DFT results

crystal	symmetry	theory	result
C₁₅H₁₁Br₂CuN₂O	No. 2	r2SCAN+rVV10	electron mass (at 12° from [101]) 2.1 m_e; electron mass (at 19° from [10−1]) 3.8 m_e; electron mass (at 20° from the normal to the ac plane) 20 m_e
C₈H₈F₄I₂N₂	No. 14	r2SCAN+rVV10	electron mass (at 9° from c) 5.6 m_e; electron mass (along b) 8.6 m_e; electron mass (at 9° from the normal to the bc plane) 31 m_e
Ba₄AlSbO₈	No. 65	r2SCAN	electron mass (along a) 0.48 m_e; electron mass (along c) 0.49 m_e; electron mass (along b) 0.52 m_e
Na4Sr2GeP4	Cc	r2SCAN+rVV10	electron mass (at 3° from the normal to the bc plane) 0.24 m_e; electron mass (along b) 0.25 m_e; electron mass (at 3° from c) 0.52 m_e
BiPSe₄	No. 15	r2SCAN+rVV10	electron mass (at 9° from [10−1]) 0.22 m_e; electron mass (at 9° from [101]) 0.99 m_e; electron mass (along b) 2.2 m_e
Y₂NiPdO₆	No. 14	r2SCAN+U	electron mass (along b) 2.6 m_e; electron mass (at 12° from a) 8.5 m_e; electron mass (at 12° from the normal to the ab plane) 18 m_e
(SF₃)(BF₄)	No. 62	r2SCAN+rVV10	electron mass (along b) 3.5 m_e; electron mass (along a) 11 m_e; electron mass (along c) 46 m_e
Cs₄Rb₂Zn₂O₅	No. 8	r2SCAN	electron mass (at 11° from [101]) 0.37 m_e; electron mass (along b) 0.40 m_e; electron mass (at 9° from [10−1]) 0.52 m_e
Cr2SeS3	P3m1	r2SCAN+rVV10	electron mass (in the ab plane) 2.6 m_e
NaScSn2Cl8	P2/m	r2SCAN+rVV10	electron mass (along [101]) 0.59 m_e; electron mass (at 5° from [10−1]) 1.6 m_e; electron mass (along b) 6.2 m_e
NOClF₄	No. 108	r2SCAN+rVV10	electron mass (in the ab plane) 2.7 m_e; electron mass (along c) 5.5 m_e
CsK5O2I2	Cmmm	r2SCAN+rVV10	electron mass (along b) 0.31 m_e; electron mass (along a) 0.41 m_e; electron mass (along c) 0.42 m_e
KYbSiS₄	No. 4	r2SCAN	electron mass (along a) 9.6 m_e
SiH₄Te	No. 38	r2SCAN+rVV10	electron mass (along a) 0.39 m_e; electron mass (along c) 0.63 m_e; electron mass (along b) 0.92 m_e
C₇H₁₁NNiO₈	No. 2	r2SCAN+U+rVV10	electron mass (at 9° from a) 1.6 m_e; electron mass (at 10° from the normal to the ac plane) 7.3 m_e; electron mass (at 6° from c) 46 m_e
Na₄TbY₃Te₈	No. 166	r2SCAN+rVV10	electron mass (in the ab plane) 0.41 m_e; electron mass (along c) 0.64 m_e
Mg₃H₅F	No. 10	r2SCAN	electron mass (along b) 0.49 m_e; electron mass (at 6° from [10−1]) 0.66 m_e; electron mass (at 25° from the normal to the bc plane) 1.5 m_e
Tl₂CrF₆	No. 164	r2SCAN+U	electron mass (in the ab plane) 45 m_e
In6S7	P21/m	r2SCAN	electron mass (along b) 0.31 m_e; electron mass (at 2° from [10−1]) 0.43 m_e; electron mass (at 27° from the normal to the bc plane) 0.74 m_e
C₁₀H₁₀Br₂Cl₄CuN₂	No. 15	r2SCAN+rVV10	electron mass (along a) 29 m_e
SrCa₂PbS₄	No. 74	r2SCAN+rVV10	electron mass (along a) 0.36 m_e; electron mass (along b) 0.39 m_e; electron mass (along c) 1.4 m_e
K₂MnCl₄·2H₂O	No. 121	r2SCAN+U	electron mass (in the ab plane) 0.41 m_e; electron mass (along c) 0.43 m_e
FrRbVS3	C2/m	r2SCAN+rVV10	electron mass (at 19° from the normal to the bc plane) 2.2 m_e; electron mass (at 19° from c) 5.2 m_e; electron mass (along b) 13 m_e
NaAlGeSe3	P21/m	r2SCAN+rVV10	electron mass (along b) 0.16 m_e; electron mass (at 5° from c) 0.45 m_e; electron mass (at 5° from the normal to the bc plane) 4.7 m_e